When LiTi2Zn2Al (space group P4/mmm) is calculated with r²SCAN, the net magnetic moment is 0.00 μB/formula unit.

When NaIn3 (space group C2/m) is calculated with r²SCAN, the net magnetic moment is 0.00 μB/formula unit.